DFT results

MgCrB4 [Pbam] / r²SCAN / energy above hull (E_hull) 0.0 meV/atom / crystal binding energy relative to isolated atoms 5.28 eV/atom / ρ_calc 3.67 g/cm^3